Simulation summary

formula, symmetry, method, elastic constant C33 [GPa], elastic constant C44 [GPa], Poisson's ratio (Hill average), longitudinal speed of sound in a polycrystal [km/s], transverse speed of sound in a polycrystal [km/s], elastic Debye temperature [K]
Be2SnGeP4, I-4, DFT-PBEsol, 140.7, 69.01, 0.224, 6.521, 3.890, 485.0